First-principles data

thallium tungstate [P-3m1]; r²SCAN+rVV10; maximum eigenvalue of the hole effective-mass tensor: 3.31 m₀; splitting between the top two valence bands at the VBM: 0.98 eV; smallest splitting between the lowest and next conduction bands near the conduction band minimum: 0.28 eV; minimum splitting between the top two valence bands near the VBM: 0.46 eV
Ga3O6Sc [R3]; r²SCAN; maximum eigenvalue of the hole effective-mass tensor: 3.39 m₀; splitting between the top two valence bands at the VBM: 0.20 eV; smallest splitting between the lowest and next conduction bands near the conduction band minimum: 1.77 eV; minimum splitting between the top two valence bands near the VBM: 0.03 eV; splitting between the spin-up and spin-down conduction band minima: 0.00 eV; energy separation between the VBM and the opposite-spin valence band edge: 0.00 eV
ClNSn [Pmmn]; r²SCAN (remark: or more); maximum eigenvalue of the hole effective-mass tensor: 50 m₀
AgBr6K2P [Fm-3m]; r²SCAN+rVV10; maximum eigenvalue of the hole effective-mass tensor: 0.32 m₀; splitting between the top two valence bands at the VBM: 1.21 eV; smallest splitting between the lowest and next conduction bands near the conduction band minimum: 2.49 eV; minimum splitting between the top two valence bands near the VBM: 1.11 eV; highest conduction- or valence-band effective mass m* in any direction: 0.32 m₀; DOS effective mass (electron or hole, whichever is larger): 0.89 m₀
HgO2Pb [Pnma]; r²SCAN+rVV10; maximum eigenvalue of the hole effective-mass tensor: 5.18 m₀; splitting between the top two valence bands at the VBM: 0.15 eV; smallest splitting between the lowest and next conduction bands near the conduction band minimum: 0.00 eV; minimum splitting between the top two valence bands near the VBM: 0.00 eV; lightest in-plane hole effective mass: 1.30 m₀; in-plane m*_h,max/m*_h,min: 1.1
In2Se2Sr [R-3m]; r²SCAN+rVV10; maximum eigenvalue of the hole effective-mass tensor: 0.69 m₀; splitting between the top two valence bands at the VBM: 2.52 eV; smallest splitting between the lowest and next conduction bands near the conduction band minimum: 0.48 eV; minimum splitting between the top two valence bands near the VBM: 2.38 eV; splitting between the spin-up and spin-down conduction band minima: 0.00 eV; energy separation between the VBM and the opposite-spin valence band edge: 0.00 eV
strontium disulfide [I4/mcm]; r²SCAN; maximum eigenvalue of the hole effective-mass tensor: 2.45 m₀; splitting between the top two valence bands at the VBM: 1.20 eV; smallest splitting between the lowest and next conduction bands near the conduction band minimum: 0.53 eV; minimum splitting between the top two valence bands near the VBM: 1.09 eV; splitting between the spin-up and spin-down conduction band minima: 0.00 eV; energy separation between the VBM and the opposite-spin valence band edge: 0.00 eV
cubic barium stannate [Pm-3m]; r²SCAN+rVV10; maximum eigenvalue of the hole effective-mass tensor: 1.92 m₀; splitting between the top two valence bands at the VBM: 0.00 eV; smallest splitting between the lowest and next conduction bands near the conduction band minimum: 3.77 eV; minimum splitting between the top two valence bands near the VBM: 0.00 eV; average effective mass of the heavier carrier: 1.92 m₀; mean effective mass ratio max(m_e*, m_h*)/min(m_e*, m_h*): 9.34
Cs2SrV2O7 [R-3m]; r²SCAN; maximum eigenvalue of the hole effective-mass tensor: 30.45 m₀; splitting between the top two valence bands at the VBM: 0.19 eV; smallest splitting between the lowest and next conduction bands near the conduction band minimum: 0.00 eV; minimum splitting between the top two valence bands near the VBM: 0.01 eV
CrFO2Sn [P4mm]; r²SCAN+rVV10; maximum eigenvalue of the hole effective-mass tensor: 2.76 m₀; splitting between the top two valence bands at the VBM: 0.21 eV; smallest splitting between the lowest and next conduction bands near the conduction band minimum: 0.53 eV; minimum splitting between the top two valence bands near the VBM: 0.10 eV
potassium calcium iodide [R3c]; r²SCAN+rVV10; maximum eigenvalue of the hole effective-mass tensor: 2.81 m₀; splitting between the top two valence bands at the VBM: 0.17 eV; smallest splitting between the lowest and next conduction bands near the conduction band minimum: 0.04 eV; minimum splitting between the top two valence bands near the VBM: 0.05 eV; splitting between the spin-up and spin-down conduction band minima: 0.00 eV; energy separation between the VBM and the opposite-spin valence band edge: 0.00 eV
AgCl5Cs2Sn [Ima2]; r²SCAN; maximum eigenvalue of the hole effective-mass tensor: 0.85 m₀; splitting between the top two valence bands at the VBM: 0.22 eV; smallest splitting between the lowest and next conduction bands near the conduction band minimum: 0.11 eV; minimum splitting between the top two valence bands near the VBM: 0.12 eV; splitting between the spin-up and spin-down conduction band minima: 0.00 eV; energy separation between the VBM and the opposite-spin valence band edge: 0.00 eV
BrHgRbSe [C222_1]; r²SCAN+rVV10 (remark: or more); maximum eigenvalue of the hole effective-mass tensor: 50 m₀
FePS [P21/c]; r²SCAN; maximum eigenvalue of the hole effective-mass tensor: 5.005 m₀; splitting between the top two valence bands at the VBM: 0.00 eV; N_v*K* (electrons): 1.2
spinel cadmium indium selenide; r²SCAN+rVV10; maximum eigenvalue of the hole effective-mass tensor: 1.07 m₀; splitting between the top two valence bands at the VBM: 0.44 eV; smallest splitting between the lowest and next conduction bands near the conduction band minimum: 0.77 eV; minimum splitting between the top two valence bands near the VBM: 0.00 eV; splitting between the spin-up and spin-down conduction band minima: 0.00 eV; energy separation between the VBM and the opposite-spin valence band edge: 0.00 eV
PbV2O6 [P-3]; r²SCAN; maximum eigenvalue of the hole effective-mass tensor: 1.41 m₀; splitting between the top two valence bands at the VBM: 1.27 eV; smallest splitting between the lowest and next conduction bands near the conduction band minimum: 0.16 eV; minimum splitting between the top two valence bands near the VBM: 1.16 eV; N_v*K* (electrons): 4.3
CdZrO3 [R-3]; r²SCAN+rVV10; maximum eigenvalue of the hole effective-mass tensor: 2.45 m₀; splitting between the top two valence bands at the VBM: 0.38 eV; smallest splitting between the lowest and next conduction bands near the conduction band minimum: 1.64 eV; minimum splitting between the top two valence bands near the VBM: 0.00 eV
Ag2BaGeS4 [I-42m]; r²SCAN; maximum eigenvalue of the hole effective-mass tensor: 0.90 m₀; splitting between the top two valence bands at the VBM: 1.49 eV; smallest splitting between the lowest and next conduction bands near the conduction band minimum: 1.94 eV; minimum splitting between the top two valence bands near the VBM: 1.32 eV; splitting between the spin-up and spin-down conduction band minima: 0.00 eV; energy separation between the VBM and the opposite-spin valence band edge: 0.00 eV